First-principles data

compound; symmetry; theory; result
Co3GaMn2; Cmmm; optPBE-vdW; "near-Fermi-level density of states (DOS, window half-width ≈ 0.2 eV) 0.479 states/eV per atom; DOS spin polarization near EF 79.23 %; maximum local spin moment 2.680 μB"
AuPd2V; R-3m; PBEsol; "near-Fermi-level density of states (DOS, window half-width ≈ 0.2 eV) 0.881 states/eV per atom; Fermi velocity averaged over the Fermi surface 4.186 10⁵ m/s; νH 0.365; speed of sound (longitudinal, polycrystalline) 4.583 km/s; transverse sound velocity vt of the polycrystalline aggregate 2.110 km/s; θD^el 288.4 K"